Computed values

- rhombohedral Bi2Se3, Bi self-interstitial: r2SCAN+rVV10 with HSE06 band edges (remark: further charges may be stable) E(3+/2+) - E_VBM 0.81 eV, E_CBM - E(3+/2+) 0.01 eV, E(2+/+) - E_VBM 0.82 eV, E_CBM - E(2+/+) 0.00 eV, E(+/0) - E_VBM 0.82 eV, donor ionization energy (+/0) 0.00 eV
- PtS [P42/m], Br on S's site: HSE06 E(+/0) - E_VBM 1.21 eV, donor ionization energy (+/0) 0.04 eV
- BaTe [P63/mmc, #194], Sb substituting for Te: r2SCAN+rVV10 with HSE06 band edges E(+/0) - E_VBM 0.33 eV, donor ionization energy (+/0) 1.68 eV, acceptor ionization energy (0/-) 0.85 eV, E_CBM - E(0/-) 1.16 eV
- HgNO4H [P21/c, #14], Hg self-interstitial: r2SCAN+rVV10 with HSE06 band edges (remark: further charges may be stable) E(2+/0) - E_VBM 2.06 eV, E_CBM - E(2+/0) 1.72 eV
- BiAsO4 [P21/c], Bi vacancy: HSE06 E(+/3-) - E_VBM 1.46 eV, E_CBM - E(+/3-) 3.36 eV
- ordered Mg0.5Hg0.5SiP2 [I-4, #82], Co substituting for Mg: r2SCAN with HSE06 band edges E(+/0) - E_VBM 0.30 eV, donor ionization energy (+/0) 1.90 eV, acceptor ionization energy (0/-) 1.50 eV, E_CBM - E(0/-) 0.70 eV
- MgAgSb [I-4c2], Ag on Mg's site: HSE06 acceptor ionization energy (0/-) 0.00 eV, E_CBM - E(0/-) 0.30 eV
- NiAs-type BaO, vacant O site: r2SCAN with HSE06 band edges (remark: further charges may be stable) E(2+/+) - E_VBM 2.14 eV, E_CBM - E(2+/+) 1.67 eV, E(+/0) - E_VBM 3.35 eV, donor ionization energy (+/0) 0.46 eV
- LaBiCu2O2Se2 [P4mm], O vacancy: DD-RSH-CAM (remark: further charges may be stable) E(2+/0) - E_VBM 0.79 eV, E_CBM - E(2+/0) 0.52 eV
- Zn2BaO3 [Immm, #71], Al substituting for Zn: DD-RSH-CAM E(+/0) - E_VBM 4.41 eV, donor ionization energy (+/0) 0.00 eV
- Cu2AgPSe4 [I-42m, #121], vacant Cu site: HSE06 acceptor ionization energy (0/-) 0.04 eV, E_CBM - E(0/-) 1.21 eV
- cubic TiSrO3 [Pm-3m, #221], Cl substituting for O: r2SCAN with HSE06 band edges (remark: further charges may be stable; The perfect crystal gains by a distortion that a defect or a carrier set off in another calculation, so it is probably unstable at 0 K, and these numbers are for the undistorted form) E(+/0) - E_VBM 3.34 eV, donor ionization energy (+/0) 0.00 eV
- BaLaAgSe2S [Cmcm], Se vacancy: DD-RSH-CAM (remark: further charges may be stable) E(2+/+) - E_VBM 1.45 eV, E_CBM - E(2+/+) 1.16 eV, E(+/0) - E_VBM 1.88 eV, donor ionization energy (+/0) 0.73 eV
- AlCd2AgO4 [I-42m, #121], Cd antisite on the Ag site: r2SCAN with HSE06 band edges (remark: further charges may be stable; Its formation energy is below zero at every Fermi level, so either the crystal takes up this defect in bulk, or a competing phase that would limit it isn't listed) E(+/0) - E_VBM 1.34 eV, donor ionization energy (+/0) 0.02 eV
- scheelite-type LaAsO4, H at an interstitial site: DD-RSH-CAM E(+/-) - E_VBM 5.64 eV, E_CBM - E(+/-) 2.39 eV
- Cd2ZnSe2S [Cmc21], N on Se's site: HSE06 (remark: further charges may be stable) acceptor ionization energy (0/-) 0.24 eV, E_CBM - E(0/-) 1.78 eV
- Zn4P6N12S [I-43m, #217], Nd substituting for Zn: r2SCAN with HSE06 band edges (remark: 4f levels left out) E(2-/3-) - E_VBM 5.52 eV, E_CBM - E(2-/3-) 0.31 eV
- orthorhombic W3Sc2O12, Sc self-interstitial: HSE06 (remark: further charges may be stable) E(3+/2+) - E_VBM 3.44 eV, E_CBM - E(3+/2+) 2.31 eV, E(2+/+) - E_VBM 4.58 eV, E_CBM - E(2+/+) 1.17 eV
- kyanite (Al2SiO5) [P-1], Al vacancy, site 2i at 0.04 0.32 0.3: HSE06 E(-/2-) - E_VBM 2.01 eV, E_CBM - E(-/2-) 5.71 eV, E(2-/3-) - E_VBM 2.78 eV, E_CBM - E(2-/3-) 4.94 eV
- Ba3Sc(CO3)F7 [Cmcm], F vacancy, site 16h at 0.12 0.24 0.5: HSE06 E(+/0) - E_VBM 5.90 eV, donor ionization energy (+/0) 1.25 eV, acceptor ionization energy (0/-) 6.61 eV, E_CBM - E(0/-) 0.54 eV
- ordered Ga0.75Al0.25Sb [P-43m, #215], Mg substituting for Al: r2SCAN+rVV10 with HSE06 band edges acceptor ionization energy (0/-) 0.02 eV, E_CBM - E(0/-) 1.04 eV
- tetragonal TiBaO3, W substituting for Ba: DD-RSH-CAM (remark: By its imaginary polar vibration the perfect crystal would distort at 0 K, and these numbers are for the undistorted form) E(4+/3+) - E_VBM 2.35 eV, E_CBM - E(4+/3+) 1.99 eV, E(3+/2+) - E_VBM 2.79 eV, E_CBM - E(3+/2+) 1.55 eV
- Cd2K3SbO6 [C2/m, #12], Si substituting for Sb: r2SCAN with HSE06 band edges (remark: further charges may be stable) acceptor ionization energy (0/-) 1.67 eV, E_CBM - E(0/-) 1.66 eV
- CuCaN [P42/mmc, #131], N self-interstitial: r2SCAN with HSE06 band edges (remark: further charges may be stable) acceptor ionization energy (0/-) 0.69 eV, E_CBM - E(0/-) 0.69 eV
- beta-ZnP2 [P21/c], Se on P's site, site 4e at 0.38 0.57 0.72: r2SCAN with HSE06 band edges E(+/0) - E_VBM 0.65 eV, donor ionization energy (+/0) 0.80 eV, acceptor ionization energy (0/-) 1.04 eV, E_CBM - E(0/-) 0.40 eV
- cotunnite HfO2 [Pnma], Hf vacancy: HSE06 E(2-/4-) - E_VBM 2.07 eV, E_CBM - E(2-/4-) 2.91 eV
- Hf2MgO5 [Cmcm, #63], Cl substituting for O, 4c site (0, 0.77, 0.25): r2SCAN with HSE06 band edges (remark: further charges may be stable) E(+/0) - E_VBM 5.26 eV, donor ionization energy (+/0) 1.19 eV, acceptor ionization energy (0/-) 5.84 eV, E_CBM - E(0/-) 0.62 eV
- Li3P7 [P212121], Ge on P's site, site 4a at 0.03 0.94 0.57: r2SCAN with HSE06 band edges (remark: further charges may be stable) acceptor ionization energy (0/-) 0.67 eV, E_CBM - E(0/-) 1.87 eV
- glassy Si2N2O, Cl substituting for N, site average: r2SCAN (remark: the same calculation in HSE06 failed its lab check in oxides; a learned potential made the glass) E(2+/+) - E_VBM 1.39 eV, E(+/0) - E_VBM 1.23 eV, E(2+/0) - E_VBM 1.31 eV
- TaBi3O7 [P-1, #2], Ta self-interstitial: DD-RSH-CAM E(5+/4+) - E_VBM 2.86 eV, E_CBM - E(5+/4+) 1.44 eV, E(4+/+) - E_VBM 2.96 eV, E_CBM - E(4+/+) 1.34 eV
- In3GaN4 [Cm], N on Ga's site: r2SCAN with HSE06 band edges E(2+/+) - E_VBM 0.98 eV, E_CBM - E(2+/+) 0.03 eV, E(+/0) - E_VBM 1.00 eV, donor ionization energy (+/0) 0.01 eV
- xenotime-type HoAsO4, O self-interstitial: r2SCAN with HSE06 band edges (remark: 4f levels left out) E(-/2-) - E_VBM 3.44 eV, E_CBM - E(-/2-) 2.63 eV